{"compound": "LiCo2As2", "space_group": "I4/mmm", "method": "r2SCAN", "unit cell volume [Å³]": 148.1, "number of formula units Z": 2}
{"compound": "Mg7PbSe6Te2", "space_group": "Amm2", "method": "PBEsol", "unit cell volume (32 atoms) [Å³]": 935.4, "volume per atom [Å³]": 29.23}
{"compound": "PtPdAgIn", "space_group": "Pmmm", "method": "r2SCAN", "unit cell volume (Z = 1) [Å³]": 66.49, "volume per atom [Å³]": 16.62}
{"compound": "Sc2HfP2", "space_group": "P4/mbm", "method": "MACE-MPA-0 (machine-learned potential)", "unit cell volume (Z = 2) [Å³]": 176.1}
{"compound": "MnFeAl2", "space_group": "P4/mmm", "method": "MACE-MPA-0 (machine-learned potential)", "unit cell volume (4 atoms) [Å³]": 49.76, "volume per atom [Å³]": 12.44}
{"compound": "CaRhNiPb2", "space_group": "I-4m2", "method": "LDA", "unit cell volume [Å³]": 210.4, "number of atoms in the cell": 10}
{"compound": "TaVO5", "space_group": "Pmm2", "method": "PBEsol", "unit cell volume [Å³]": 180.5, "number of atoms in the cell": 14}
{"compound": "ZrCd2", "space_group": "Fddd", "method": "MACE-MPA-0 (machine-learned potential)", "unit cell volume [Å³]": 535.5, "number of atoms in the cell": 24}
{"compound": "Sc5YO9", "space_group": "P31m", "method": "OFR2", "unit cell volume [Å³]": 169.5, "number of atoms in the cell": 15}
{"compound": "LiGdF4", "space_group": "I41/a", "method": "r2SCAN+rVV10", "unit cell volume (24 atoms) [Å³]": 293.0, "volume per atom [Å³]": 12.21}
{"compound": "Rh2Cu3Pt3", "space_group": "C222", "method": "PBEsol", "unit cell volume [Å³]": 214.6, "number of formula units Z": 2}
{"compound": "LiNbO3", "space_group": "R3m", "method": "r2SCAN", "unit cell volume (hexagonal axes) [Å³]": 186.3, "number of formula units Z": 3}
{"compound": "GdCu4In", "space_group": "F-43m", "method": "r2SCAN+rVV10", "unit cell volume (Z = 4) [Å³]": 368.6}
{"compound": "ordered MgPbSe0.5Te1.5", "space_group": "P-4m2", "method": "HSE06", "unit cell volume [Å³]": 308.8, "number of atoms in the cell": 8}
{"compound": "CuN3", "space_group": "I41/amd", "method": "r2SCAN+rVV10", "unit cell volume [Å³]": 364.2, "number of formula units Z": 8, "volume per atom [Å³]": 11.38}
{"compound": "Y(NH3)(BH4)3", "space_group": "Cmc21", "method": "r2SCAN+rVV10", "unit cell volume (80 atoms) [Å³]": 688.0, "volume per atom [Å³]": 8.600}
{"compound": "Hf2Fe3Al", "space_group": "R-3m", "method": "r2SCAN", "unit cell volume (hexagonal axes, 18 atoms) [Å³]": 267.5}
{"compound": "ordered Ba0.5Ca0.5NbO3", "space_group": "P4/mmm", "method": "PBEsol", "unit cell volume [Å³]": 130.6, "number of atoms in the cell": 10}
{"compound": "Zr2SiC", "space_group": "P63/mmc", "method": "PBEsol", "unit cell volume (8 atoms) [Å³]": 126.3, "volume per atom [Å³]": 15.79}
{"compound": "Ta5Au", "space_group": "P2/m", "method": "HSEsol", "unit cell volume (Z = 1) [Å³]": 104.4, "volume per atom [Å³]": 17.41}
{"compound": "C7H4Cl2O", "space_group": "P21", "method": "rVV10", "unit cell volume (28 atoms) [Å³]": 339.7, "volume per atom [Å³]": 12.13}
{"compound": "Sn7Nb12O44", "space_group": "P-1", "method": "r2SCAN", "unit cell volume [Å³]": 770.5, "number of formula units Z": 1}
{"compound": "Cr2NiB2", "space_group": "Immm", "method": "PBEsol", "unit cell volume [Å³]": 86.00, "number of atoms in the cell": 10, "volume per atom [Å³]": 8.601}
{"compound": "beta-MoSi2", "space_group": "P6222", "method": "MS0", "unit cell volume [Å³]": 119.7, "number of atoms in the cell": 9}
{"compound": "NaSr5GeSe5", "space_group": "Pm", "method": "r2SCAN", "unit cell volume [Å³]": 1454, "number of formula units Z": 4}
{"compound": "KNaBeGeCl6", "space_group": "R3", "method": "r2SCAN", "unit cell volume (hexagonal axes, Z = 3) [Å³]": 839.0}
{"compound": "BiSbBr6", "space_group": "C2", "method": "PBE+D3(BJ)", "unit cell volume [Å³]": 555.7, "number of atoms in the cell": 16}
{"compound": "KN3", "space_group": "R-3m", "method": "PBEsol", "unit cell volume (hexagonal axes) [Å³]": 238.2, "number of atoms in the cell": 12}
{"compound": "ZrZn5", "space_group": "Cmmm", "method": "r2SCAN", "unit cell volume [Å³]": 187.5, "number of formula units Z": 2}
{"compound": "Ni6CuIn5", "space_group": "Pmm2", "method": "PET-OMat-S (machine-learned potential)", "unit cell volume (12 atoms) [Å³]": 201.6}
{"compound": "K2NaAg3Sb2", "space_group": "R-3m", "method": "r2SCAN", "unit cell volume (hexagonal axes, 24 atoms) [Å³]": 718.3}
{"compound": "Ga4BAs4Sb", "space_group": "R3m", "method": "PBEsol", "unit cell volume (hexagonal axes) [Å³]": 659.7, "number of formula units Z": 3}